DFT results

DFT (r2SCAN) gives cubic HoPd₂Sn (space group Fm3̄m) a Ho 5d PDOS at EF (states/eV/Ho atom) of 0.52, a Pd 4d PDOS at EF (states/eV/Pd atom) of 0.28, a Sn 5s PDOS at EF (states/eV/Sn atom) of 0.031 and a Sn 5p PDOS at EF (states/eV/Sn atom) of 0.55.
DFT (r2SCAN) predicts that cubic Ti₄Ir₇Sn₆ (space group Im3̄m) has a Ti 3d PDOS at EF (states/eV/Ti atom) of 1.03, an Ir 5d PDOS at EF (states/eV/Ir atom) of 0.20, a Sn 5s PDOS at EF (states/eV/Sn atom) of 0.009 and a Sn 5p PDOS at EF (states/eV/Sn atom) of 0.055.
DFT (r2SCAN) gives ScRhPdAl (space group F-43m) a Sc 3d PDOS at EF (states/eV/Sc atom) of 0.52, a Rh 4d PDOS at EF (states/eV/Rh atom) of 0.62, a Pd 4d PDOS at EF (states/eV/Pd atom) of 0.35 and an Al 3p PDOS at EF (states/eV/Al atom) of 0.52.
DFT (r2SCAN) gives CaIr2Zn9 (space group I41/amd) a Ca 3d PDOS at EF (states/eV/Ca atom) of 0.42, an Ir 5d PDOS at EF (states/eV/Ir atom) of 0.51 and a Zn 3d PDOS at EF (states/eV/Zn atom) of 0.010.
DFT (r2SCAN) gives hexagonal MgHf₄SnC₂ (space group P6̄m2) a Hf 5d PDOS at EF (states/eV/Hf atom) of 0.44, a Sn 5s PDOS at EF (states/eV/Sn atom) of 0.019, a Sn 5p PDOS at EF (states/eV/Sn atom) of 0.14 and a C 2p PDOS at EF (states/eV/C atom) of 0.053.
DFT (r2SCAN) predicts that monoclinic La₈CuAg₂ (space group C2/m) has a La 5d PDOS at EF (states/eV/La atom) of 0.93, a La 4f PDOS at EF (states/eV/La atom) of 0.11, a Cu 3d PDOS at EF (states/eV/Cu atom) of 0.12 and an Ag 4d PDOS at EF (states/eV/Ag atom) of 0.052.
DFT (r2SCAN) gives cubic YScInAl (space group F4̄3m) an Y 4d PDOS at EF (states/eV/Y atom) of 0.53, a Sc 3d PDOS at EF (states/eV/Sc atom) of 0.73, an In 5s PDOS at EF (states/eV/In atom) of 0.041, an In 5p PDOS at EF (states/eV/In atom) of 0.13 and an Al 3p PDOS at EF (states/eV/Al atom) of 0.16.
DFT (r2SCAN) gives Rb4AgZn3F12 (space group Im-3m) an Ag 4d PDOS at EF (states/eV/Ag atom) of 2.52, a Zn 3d PDOS at EF (states/eV/Zn atom) of 0.10 and a F 2p PDOS at EF (states/eV/F atom) of 0.15.
r2SCAN+rVV10 predicts that tetragonal ThGeTe (space group I4/mmm) has a Th 6d PDOS at EF (states/eV/Th atom) of 0.11, a Th 5f PDOS at EF (states/eV/Th atom) of 0.12, a Ge 4s PDOS at EF (states/eV/Ge atom) of 0.023, a Ge 4p PDOS at EF (states/eV/Ge atom) of 0.22, a Te 5s PDOS at EF (states/eV/Te atom) of 0.002 and a Te 5p PDOS at EF (states/eV/Te atom) of 0.091.
DFT (r2SCAN) predicts that Pt2RhGe (space group Fmmm) has a Pt 5d PDOS at EF (states/eV/Pt atom) of 0.77, a Rh 4d PDOS at EF (states/eV/Rh atom) of 1.57, a Ge 4s PDOS at EF (states/eV/Ge atom) of 0.10 and a Ge 4p PDOS at EF (states/eV/Ge atom) of 0.094.
DFT (r2SCAN) gives orthorhombic Sc₆NiPt₅ (space group Cmmm) a Sc 3d PDOS at EF (states/eV/Sc atom) of 0.50, a Ni 3d PDOS at EF (states/eV/Ni atom) of 0.63 and a Pt 5d PDOS at EF (states/eV/Pt atom) of 0.23.
DFT (r2SCAN) predicts that rhombohedral Sc₈C₃NSe₃ (space group R3̄m) has a Sc 3d PDOS at EF (states/eV/Sc atom) of 0.53, a C 2p PDOS at EF (states/eV/C atom) of 0.052, a N 2p PDOS at EF (states/eV/N atom) of 0.027 and a Se 4p PDOS at EF (states/eV/Se atom) of 0.057.
DFT (r2SCAN) gives LiAgF5 (space group I-4) an Ag 4d PDOS at EF (states/eV/Ag atom) of 0.20 and a F 2p PDOS at EF (states/eV/F atom) of 0.056.
DFT (r2SCAN) gives Ca2AgAu3Ge4 (space group P-4m2) a Ca 3d PDOS at EF (states/eV/Ca atom) of 0.23, an Ag 4d PDOS at EF (states/eV/Ag atom) of 0.095, an Au 5d PDOS at EF (states/eV/Au atom) of 0.11, a Ge 4s PDOS at EF (states/eV/Ge atom) of 0.057 and a Ge 4p PDOS at EF (states/eV/Ge atom) of 0.46.
DFT (r2SCAN) gives SrNiGe2 (space group R-3m) a Sr 4d PDOS at EF (states/eV/Sr atom) of 0.33, a Ni 3d PDOS at EF (states/eV/Ni atom) of 0.29, a Ge 4s PDOS at EF (states/eV/Ge atom) of 0.015 and a Ge 4p PDOS at EF (states/eV/Ge atom) of 0.25.
DFT (r2SCAN) predicts that hexagonal MnZn₂ (space group P6̄2m) has a Mn 3d PDOS at EF (states/eV/Mn atom) of 0.54 and a Zn 3d PDOS at EF (states/eV/Zn atom) of 0.007.